Zn2SnSiAs4 in I-4, holes | r2SCAN + SOC (remark: The undoped crystal's own electrons and holes change the coefficient by 10 μV/K or more up to 10¹⁸ per cm³ at 900 K, and the second set's often at heavier doping and lower temperature too. Those values hang on the gap, and on giving electrons and holes the same relaxation time. r2SCAN usually makes a gap too narrow. HSE06 gives these bands a gap of 1.31 eV) | highest power factor over relaxation time (300 K): 10 ×10¹⁰ W/(m K² s) | highest power factor over relaxation time (600 K): 35 ×10¹⁰ W/(m K² s) | highest power factor over relaxation time (900 K): 67 ×10¹⁰ W/(m K² s)
Ba₂BiAlO₆ in Fm3̄m, #225, electron transport | HSE06 + SOC | highest power factor over relaxation time (300 K): 1.7 ×10¹⁰ W/(m K² s) | highest power factor over relaxation time (600 K): 4.8 ×10¹⁰ W/(m K² s) | highest power factor over relaxation time (900 K): 8.6 ×10¹⁰ W/(m K² s)
wolframite-type magnesium molybdate, p-type conduction | HSE06 + SOC | highest power factor over relaxation time (300 K): 24 ×10¹⁰ W/(m K² s) | highest power factor over relaxation time (600 K): 38 ×10¹⁰ W/(m K² s) | highest power factor over relaxation time (900 K): 41 ×10¹⁰ W/(m K² s)
MgZn₃S₄ in Pm, #6, electron transport | HSE06 + SOC | highest power factor over relaxation time (300 K): 1.9 ×10¹⁰ W/(m K² s) | highest power factor over relaxation time (600 K): 5.2 ×10¹⁰ W/(m K² s) | highest power factor over relaxation time (900 K): 9.3 ×10¹⁰ W/(m K² s)
Sr₂CuGaO₃S in P4/nmm, #129, electron transport | r2SCAN + SOC | highest power factor over relaxation time (300 K): 2.3 ×10¹⁰ W/(m K² s) | highest power factor over relaxation time (600 K): 5.9 ×10¹⁰ W/(m K² s) | highest power factor over relaxation time (900 K): 9.5 ×10¹⁰ W/(m K² s)
CdZnTe₂ in Cm, #8, electron transport | HSE06 + SOC | highest power factor over relaxation time (with a coefficient of at least 100 microvolt per K, 900 K): 6.4 ×10¹⁰ W/(m K² s)
half-Heusler NbRuSb in F4̄3m, #216, electron transport | r2SCAN + SOC (remark: The undoped crystal's own electrons and holes change the coefficient by 10 μV/K or more up to 10¹⁸ per cm³ at 600 K and up to 10¹⁹ at 900 K, and the second set's often at heavier doping and lower temperature too. Those values hang on the gap, and on giving electrons and holes the same relaxation time. HSE06 gives these bands a gap of 1.00 eV) | highest power factor over relaxation time (300 K): 7.0 ×10¹⁰ W/(m K² s) | highest power factor over relaxation time (600 K): 27 ×10¹⁰ W/(m K² s) | highest power factor over relaxation time (900 K): 60 ×10¹⁰ W/(m K² s)
MgBeSn₂As₄ in I4̄, #82, p-type conduction | HSE06 + SOC | highest power factor over relaxation time (with a coefficient of at least 100 microvolt per K, 300 K): 6.4 ×10¹⁰ W/(m K² s) | highest power factor over relaxation time (with a coefficient of at least 100 microvolt per K, 600 K): 26 ×10¹⁰ W/(m K² s)